Computed values

[PBEsol] Hf2CuPdAl2 in C2/m: wavenumber of the lowest-lying optical phonon at the Brillouin zone centre (negative if imaginary) = 84.86 cm⁻¹
[r2SCAN+U+rVV10] Mn4(C2O4)(PO4)2·2H2O in P2_1/c: Mn 3d orbital occupancy per atom = 5.2, barycentre of the filled part of the Mn 3d band referenced to the valence band edge Ev = -2.28 eV, H 1s orbital occupancy per atom = 0.4, barycentre of the filled part of the H 1s band referenced to the valence band edge Ev = -8.29 eV, C 2p orbital occupancy per atom = 1.5, barycentre of the filled part of the C 2p band referenced to the valence band edge Ev = -6.84 eV
[r2SCAN] La3Ir4P4 (lanthanum iridium phosphide) in Immm: free-carrier plasma energy without interband screening = 2.25 eV, minimum Drude plasma frequency over polarization directions = 1.78 eV, first (lowest) plasmon energy = 15.96 eV, solar absorptance αs (opaque) = 54 %, visible light transmission (VLT) through a 10 nm film = 25 %, energy width ΔE of the hyperbolic window = 0.00 eV
[r2SCAN+rVV10] CsSb2S4 in P-1, at 300 K: lattice thermal conductivity (κl) along [100] = 0.75 W/(m·K), lattice thermal conductivity along [010] = 1.4 W/(m·K), κph ∥ c = 0.83 W/(m·K)